| Formula | Symmetry | System | Theory | Remark | Result | measured |
|---|---|---|---|---|---|---|
| rock-salt SrSe | Fm-3m | As on Se's site | DD-RSH-CAM | - | (3+/+) CTL above the VBM 0.53 eV; (3+/+) CTL below the CBM 3.20 eV; (+/0) CTL above the VBM 0.86 eV; (+/0) CTL below the CBM 2.87 eV; (0/-) CTL above the VBM 1.75 eV; (0/-) CTL below the CBM 1.97 eV | - |
| monoclinic K<sub>4</sub>Na<sub>2</sub>O<sub>15</sub>Si<sub>6</sub> | C2/c, monoclinic | Tb-on-Na substitution | DD-RSH-CAM | further charges may be stable; 4f levels left out | (2+/+) CTL above the VBM 6.99 eV; (2+/+) CTL below the CBM 2.04 eV | - |
| monoclinic AsBePSi | Cc, monoclinic | O-on-P substitution | r2SCAN with HSE06 band edges | - | (+/0) CTL above the VBM 1.04 eV; (+/0) CTL below the CBM 0.67 eV; (0/-) CTL above the VBM 1.25 eV; (0/-) CTL below the CBM 0.46 eV | - |
| wittichenite BiCu<sub>3</sub>S<sub>3</sub> | - | F-on-S substitution, Wyck. 4a, frac. coords. 0.09 0.81 0.43 | r2SCAN with HSE06 band edges | - | (+/-) CTL above the VBM 1.04 eV; (+/-) CTL below the CBM 0.67 eV | - |
| monoclinic monocalcium aluminate | P2<sub>1</sub>/m, monoclinic | N-on-O substitution, 2e site (0.14, 0.25, 0.07) | DFT-HSE06 | further charges may be stable | (3+/+) CTL above the VBM 0.69 eV; (3+/+) CTL below the CBM 6.19 eV; (+/0) CTL above the VBM 0.84 eV; (+/0) CTL below the CBM 6.04 eV; (0/-) CTL above the VBM 2.25 eV; (0/-) CTL below the CBM 4.63 eV | - |
| monoclinic strontium zinc tungstate | - | H at an interstitial site | r2SCAN with HSE06 band edges | The perfect crystal gains by a distortion that a defect or a carrier set off in another calculation, so it is probably unstable at 0 K, and these numbers are for the undistorted form | (+/0) CTL above the VBM 3.66 eV; (+/0) CTL below the CBM 0.92 eV | - |
| triclinic barium zinc pyrophosphate | P-1, triclinic | F-on-O substitution, 2i Wyckoff site with reduced coordinates (0.3, 0.65, 0.43) | r2SCAN with HSE06 band edges | - | (+/-) CTL above the VBM 4.43 eV; (+/-) CTL below the CBM 2.07 eV | - |
| SrCu2O2 | I41/amd | Cu on Sr's site | DD-RSH-CAM | - | (0/-) CTL above the VBM 1.49 eV; (0/-) CTL below the CBM 2.70 eV; (-/2-) CTL above the VBM 3.46 eV; (-/2-) CTL below the CBM 0.73 eV; (2-/3-) CTL above the VBM 3.73 eV; (2-/3-) CTL below the CBM 0.46 eV | - |
| zircon-type erbium phosphate | - | Er interstitial | r2SCAN with HSE06 band edges | 4f levels left out | (3+/+) CTL above the VBM 4.06 eV; (3+/+) CTL below the CBM 4.03 eV; (+/-) CTL above the VBM 5.33 eV; (+/-) CTL below the CBM 2.75 eV; (-/3-) CTL above the VBM 6.62 eV; (-/3-) CTL below the CBM 1.47 eV | - |
| Ca2Al2O5 | Ima2 | O vacancy, site 8c at 0.01 0.75 0.24 | DD-RSH-CAM | further charges may be stable | (2+/+) CTL above the VBM 4.33 eV; (2+/+) CTL below the CBM 2.81 eV; (+/0) CTL above the VBM 5.07 eV; (+/0) CTL below the CBM 2.07 eV | - |
| alpha-PbO2-type titanium dioxide | - | N-on-O substitution | DFT-HSE06 | further charges may be stable | (3+/+) CTL above the VBM 1.80 eV; (3+/+) CTL below the CBM 2.39 eV; (+/-) CTL above the VBM 1.99 eV; (+/-) CTL below the CBM 2.21 eV | - |
| CdGaPS | R3m | P vacancy | r2SCAN with HSE06 band edges | further charges may be stable | (3+/+) CTL above the VBM 0.55 eV; (3+/+) CTL below the CBM 1.58 eV; (+/0) CTL above the VBM 1.23 eV; (+/0) CTL below the CBM 0.90 eV; (0/-) CTL above the VBM 1.40 eV; (0/-) CTL below the CBM 0.73 eV | - |
| theta-alumina | C2/m, monoclinic | defect pair of a N-on-O substitution and a vacant O site | DFT-r2SCAN | a lower state of N_O–v_O(+2) may be missing | (3+/2+) CTL above the VBM -0.76 eV; (2+/+) CTL above the VBM 0.46 eV | - |
| rhombohedral cadmium zinc sulfide Cd<sub>4</sub>ZnS<sub>5</sub> | R3m, rhombohedral | Ho-on-Cd substitution, Wyck. 3a, frac. coords. 0 0 0 | r2SCAN with HSE06 band edges | 4f levels left out | (+/0) CTL above the VBM 2.17 eV; (+/0) CTL below the CBM 0.03 eV | - |
| rhombohedral lutetium scandium oxide Lu<sub>3</sub>ScO<sub>6</sub> | R-3, rhombohedral | vacant O site, 18f site at (0.03, 0.21, 0.4) | r2SCAN with HSE06 band edges | - | (-/2-) CTL above the VBM 5.91 eV; (-/2-) CTL below the CBM 0.05 eV | - |
| orthorhombic magnesium cadmium oxide MgCd<sub>3</sub>O<sub>4</sub> | Pmmm, orthorhombic | Cd-on-Mg antisite defect | DD-RSH-CAM | further charges may be stable | (2+/0) CTL above the VBM 0.02 eV; (2+/0) CTL below the CBM 2.06 eV | - |
| monoclinic scandium aluminum nitride ScAl<sub>3</sub>N<sub>4</sub> | Cm, monoclinic | Si-on-Al substitution, Wyck. 2a, frac. coords. 0.49 0 0.49 | DD-RSH-CAM | further charges may be stable | (+/0) CTL above the VBM 5.14 eV; (+/0) CTL below the CBM 0.50 eV | - |
| FeSbS | P21/c | Cl on S's site | r2SCAN with HSE06 band edges | - | (+/0) CTL above the VBM 0.64 eV; (+/0) CTL below the CBM 0.67 eV; (0/-) CTL above the VBM 1.29 eV; (0/-) CTL below the CBM 0.02 eV | - |
| delafossite LaCuO2 | R-3m | interstitial H | DFT-HSE06 | further charges may be stable | (+/-) CTL above the VBM 2.25 eV; (+/-) CTL below the CBM 1.62 eV | - |
| rhombohedral gallium aluminum oxide GaAl<sub>7</sub>O<sub>12</sub> | R-3, rhombohedral | H at an interstitial site | r2SCAN with HSE06 band edges | further charges may be stable | (+/-) CTL above the VBM 5.12 eV; (+/-) CTL below the CBM 2.28 eV | - |
| orthorhombic barium titanium oxide Ba<sub>3</sub>Ti<sub>2</sub>O<sub>7</sub> | Fmm2, orthorhombic | Al-on-Ti substitution | DFT-HSE06 | - | (0/-) CTL above the VBM 0.80 eV; (0/-) CTL below the CBM 3.07 eV | - |
| wurtzstannite Cu<sub>2</sub>GeHgS<sub>4</sub> | - | F-on-S substitution, on the 4b lattice site at 0.23, 0.84, 0.14 | r2SCAN with HSE06 band edges | - | (+/-) CTL above the VBM 1.01 eV; (+/-) CTL below the CBM 0.17 eV | - |
| ZnTe | F-43m | P on Te's site | DFT-HSE06 | - | (0/-) CTL above the VBM 0.07 eV; (0/-) CTL below the CBM 2.24 eV | ZnTe (F-43m): defect level above the valence band 63.5 meV, or 0.0635 eV (for P, acceptor) |
| monoclinic hafnium oxide | - | defect pair of a Zr-on-Hf substitution and a vacant Hf site | DFT-r2SCAN | the host may rearrange around Zr_Hf–v_Hf(0); the host may rearrange around Zr_Hf–v_Hf(-1) | (0/-) CTL above the VBM 1.07 eV | - |
| monoclinic CaO<sub>5</sub>Te<sub>2</sub> | P2<sub>1</sub>/c, monoclinic | vacant Te site, 4e site (0.26, 0.68, 0.22) | r2SCAN with HSE06 band edges | - | (+/0) CTL above the VBM 1.13 eV; (+/0) CTL below the CBM 3.58 eV; (0/-) CTL above the VBM 2.20 eV; (0/-) CTL below the CBM 2.52 eV; (3-/4-) CTL above the VBM 2.60 eV; (3-/4-) CTL below the CBM 2.12 eV | - |
| Rb2Ag4S3 | C2/m | Ag vacancy, site 4i at 0.49 0 0.63 | DFT-HSE06 | - | (0/-) CTL above the VBM 0.03 eV; (0/-) CTL below the CBM 0.91 eV | - |
| cubic calcium gold antimonide Ca<sub>2</sub>AuSb | Fm-3m, cubic | vacant Sb site | r2SCAN+rVV10 with HSE06 band edges | - | (+/0) CTL above the VBM 0.07 eV; (+/0) CTL below the CBM 0.29 eV | - |
| monoclinic zirconia | - | vacant O site | PBE0 | - | (2+/+) CTL above the VBM 4.04 eV; (+/0) CTL above the VBM 4.41 eV; (0/-) CTL above the VBM 5.37 eV | - |
| HZO | Pc, monoclinic | defect pair of a W-on-Hf substitution and H at an interstitial site, atomically ordered alloy | DFT-r2SCAN | some electrons of W_Hf–H_i(-3) may be the host's own; some electrons of W_Hf–H_i(-5) may be the host's own; W_Hf–H_i(-5) may not be converged; the host may rearrange around W_Hf–H_i(-5) | (3-/5-) CTL above the VBM 4.46 eV | - |
| monoclinic Ba<sub>2</sub>F<sub>4</sub>O<sub>3</sub>W | Cc, monoclinic | F-on-O antisite defect, Wyck. 4a, frac. coords. 0.06 0.41 0.18 | r2SCAN with HSE06 band edges | - | (+/0) CTL above the VBM 3.88 eV; (0/-) CTL above the VBM 4.98 eV | - |
| yttrium aluminum garnet (YAG) | - | vacant O site | DD-RSH-CAM | further charges may be stable | (2+/+) CTL above the VBM 4.90 eV; (2+/+) CTL below the CBM 3.25 eV; (+/0) CTL above the VBM 5.20 eV; (+/0) CTL below the CBM 2.94 eV | - |
| MgSe<sub>4</sub>Y<sub>2</sub> spinel | - | F-on-Se substitution | DFT-HSE06 | - | (+/0) CTL above the VBM 2.13 eV; (+/0) CTL below the CBM 0.04 eV | - |